Simulation summary

Ag₅CuF₈ [#82]; r²SCAN; isochoric molar heat capacity at 50 K: 125 J/(mol K); isochoric molar heat capacity at 100 K: 216 J/(mol K); isochoric molar heat capacity at 200 K: 295 J/(mol K); isochoric molar heat capacity at 298 K: 322 J/(mol K); isochoric molar heat capacity at 600 K: 342 J/(mol K); isochoric molar heat capacity at 1000 K: 346 J/(mol K)
HfTa₂Mn₃ (110) [#123], thickness t = 6.5 Å; PBEsol+DMFT; coefficient of the T-linear term in the electronic heat capacity: 52.740 mJ/(mol K²)
antiperovskite Sr₃BiN; r2SCAN, harmonic; r2SCAN ratio of the top to the bottom of the first phonon gap (1 if gapless): 1.1; zero-point energy (r2SCAN): 26.4 meV atom⁻¹; r2SCAN vibrational entropy at 298 K: 202.5 J/(mol K); frequency of the octahedral tilting phonon from r2SCAN (imaginary values given as negative): 39 cm^-1
Sc₅Rh₄Cu [#123]; r²SCAN; E_hull: 4 meV atom⁻¹; cohesive energy Ec: 5.49 eV/atom; total DOS at the Fermi energy: 0.36 per eV per atom; band-structure Sommerfeld coefficient γ_band: 8.5 mJ/(mol K²); volumetric mass density: 6.98 g/cc